First-principles data

Crystal; Space group; Functional; Remark; Result
AlSc2Si2; Pbam; r²SCAN; -; net moment 0.00 μB/formula unit
YTa3N6; Ia-3; r²SCAN; -; magnetic moment 0.00 μB/formula unit
GdO6RhSr3; R-3c; r²SCAN; the magnetic order is undecided; total spin moment 7.00 μB/formula unit
BCo2Lu; P6222; PBE; -; net moment 0.00 μB/formula unit
Fe7Sn; I4/mmm; r²SCAN; another spin order may be lower; total magnetic moment 17.65 μB/formula unit
Al3CCo8; P422; rSCAN; another spin order may be lower; magnetic moment per formula unit 11.05 μB
rhenium disilicide; I4/mmm; PBE; -; total spin moment per formula unit 0.00 μB
C15 Mo2Zr; Fd-3m; LAK; -; net magnetic moment per formula unit 0.00 μB
AlBNi2O5; Pbam; r2SCAN+U; -; net moment 0.00 μB/formula unit
As3SiZr2; Pmn21; r²SCAN; -; magnetic moment 0.00 μB/formula unit
F6MgPb; R-3; r2SCAN+rVV10; -; net magnetic moment 0.00 μB/formula unit
CsSrFe4As4; C2/m; rSCAN; another spin order may be lower; total magnetic moment 7.96 μB per formula unit
C21Sc17Ta4Ti4; P-1; r²SCAN; the magnetic order is undecided; net moment 3.05 μB per formula unit
Ca2SnGeTe4; Cm; r²SCAN; -; magnetic moment 0.00 μB per formula unit
Cl4Li3Rb; Pmmm; r2SCAN+rVV10; -; magnetic moment 0.00 μB per formula unit
CoW3; Fm-3m; LDA; another spin order may be lower; net magnetic moment per formula unit 1.14 μB